Simulation summary

r2SCAN+rVV10 gives α-GeS a binding energy of a hydrogen-like acceptor of 55.5 meV, an orbital radius of a hydrogen-like acceptor of 7.1 Å and a static permittivity that screens a point charge of 18.1.